{"compound": "ZrTiF6", "space_group": "Fm-3m", "method": "DFT (r2SCAN)", "highest magnetic moment on any atom [μB]": 1.28, "magnetization [T]": 0.00, "min(E_non-FM) − E_FM [meV per magnetic atom]": -5}
{"compound": "NbCo3B4", "space_group": "P63/m", "method": "DFT (PBE)", "highest magnetic moment on any atom [μB]": 0.18, "magnetization [T]": 0.11, "magnitude of the spin polarization at the Fermi level [%]": 10, "min(E_non-FM) − E_FM [meV per magnetic atom]": 0.4}
{"compound": "Sr2NiSbO6", "space_group": "I4/m", "method": "DFT (r2SCAN)", "remark": "the magnetic order is undecided", "highest magnetic moment on any atom [μB]": 1.67, "magnetization [T]": 0.00, "magnitude of the spin polarization at the Fermi level [%]": 0.0, "min(E_non-FM) − E_FM [meV per magnetic atom]": -3.9}
{"compound": "Ba2TiMoO6", "space_group": "I4/mmm", "method": "r²SCAN+U", "highest magnetic moment on any atom [μB]": 1.05, "magnetization [T]": 0.00, "min(E_non-FM) − E_FM [meV per magnetic atom]": -65}
{"compound": "V2CoB6", "space_group": "R-3m", "method": "DFT (r2SCAN)", "highest magnetic moment on any atom [μB]": 1.66, "magnetization [T]": 0.00, "magnitude of the spin polarization at the Fermi level [%]": 0.0, "min(E_non-FM) − E_FM [meV per magnetic atom]": -100.3}
{"compound": "Ca3MnO2(OH)5", "space_group": "P-1", "method": "r²SCAN+U+rVV10", "highest magnetic moment on any atom [μB]": 3.31, "magnetization [T]": 0.00, "min(E_non-FM) − E_FM [meV per magnetic atom]": -21.5}
{"compound": "TlCoCl3", "space_group": "Pnma", "method": "r²SCAN+U+rVV10", "highest magnetic moment on any atom [μB]": 2.64, "magnetization [T]": 0.00, "min(E_non-FM) − E_FM [meV per magnetic atom]": -80}
{"compound": "K2Fe2PdO5", "space_group": "Imma", "method": "DFT (r2SCAN)", "highest magnetic moment on any atom [μB]": 3.46, "magnetization [T]": 0.00, "min(E_non-FM) − E_FM [meV per magnetic atom]": -361}
{"compound": "high-temperature tetragonal La2CuO4", "method": "DFT (r2SCAN)", "highest magnetic moment on any atom [μB]": 0.50, "magnetization [T]": 0.00, "min(E_non-FM) − E_FM [meV per magnetic atom]": -93.1, "observed": "La2CuO4 (orthorhombic, Cmce): ordered moment 0.48 μB (for Cu, 11 K, neutron diffraction)"}
{"compound": "GdThPd2", "space_group": "Amm2", "method": "DFT (r2SCAN)", "highest magnetic moment on any atom [μB]": 7.13, "magnetization [T]": 0.92, "magnitude of the spin polarization at the Fermi level [%]": 4, "min(E_non-FM) − E_FM [meV per magnetic atom]": 7}
{"compound": "Ba4Fe3TiO12", "space_group": "Cm", "method": "DFT (r2SCAN)", "highest magnetic moment on any atom [μB]": 3.72, "magnetization [T]": 0.00, "min(E_non-FM) − E_FM [meV per magnetic atom]": -83}
{"compound": "Y7Pt3", "space_group": "P63mc", "method": "DFT (PBE)", "highest magnetic moment on any atom [μB]": 0.15, "magnetization [T]": 0.08, "magnitude of the spin polarization at the Fermi level [%]": 29, "min(E_non-FM) − E_FM [meV per magnetic atom]": 9}
{"compound": "Mn6PdAu2", "space_group": "Fmmm", "method": "DFT (r2SCAN)", "highest magnetic moment on any atom [μB]": 3.97, "magnetization [T]": 0.00, "magnitude of the spin polarization at the Fermi level [%]": 0.0, "min(E_non-FM) − E_FM [meV per magnetic atom]": -348}
{"compound": "CoFe5O8", "space_group": "R-3m", "method": "DFT (r2SCAN)", "highest magnetic moment on any atom [μB]": 3.71, "magnetization [T]": 0.56, "magnitude of the spin polarization at the Fermi level [%]": 100, "min(E_non-FM) − E_FM [meV per magnetic atom]": -273}
{"compound": "NdCu3FeTi3O12", "space_group": "R-3", "method": "r²SCAN+U", "remark": "4f moments left out", "highest magnetic moment on any atom [μB]": 3.99, "magnetization [T]": 0.11, "min(E_non-FM) − E_FM [meV per magnetic atom]": -26}
{"compound": "EuYbAs", "space_group": "I4/mmm", "method": "DFT (r2SCAN)", "highest magnetic moment on any atom [μB]": 6.93, "magnetization [T]": 0.00, "magnitude of the spin polarization at the Fermi level [%]": 0.0, "min(E_non-FM) − E_FM [meV per magnetic atom]": -41}